Computed values

[r2SCAN+U] NpYLaO6 (P-31c): other spins edge below the valence band top = 0.17 eV, other spins edge above the conduction band bottom = 0.11 eV
[r2SCAN+rVV10] CeLa2Tl3Te6 (C2/m): other spins edge below the valence band top = 0.01 eV, other spins edge above the conduction band bottom = 0.23 eV
[r2SCAN+U] Ce2Br5 (P21/m): other spins edge below the valence band top = 3.18 eV, other spins edge above the conduction band bottom = 0.35 eV
[r2SCAN+U] PdFeCsF6 (P312): other spins edge below the valence band top = 0.26 eV, other spins edge above the conduction band bottom = 0.31 eV
[r2SCAN+U] Cs2NpO2Cl4 (cesium neptunyl(VI) tetrachloride) (C2/m): other spins edge below the valence band top = 0.04 eV, other spins edge above the conduction band bottom = 0.55 eV
[r2SCAN+U] W2NpNaO8 (I-4): other spins edge below the valence band top = 2.84 eV, other spins edge above the conduction band bottom = 0.19 eV
[r2SCAN+rVV10] C13H11CuN3O2S (P-1): other spins edge below the valence band top = 0.02 eV, other spins edge above the conduction band bottom = 0.58 eV
[r2SCAN+rVV10] Am4OBr6 (P63mc): other spins edge below the valence band top = 3.97 eV, other spins edge above the conduction band bottom = 0.62 eV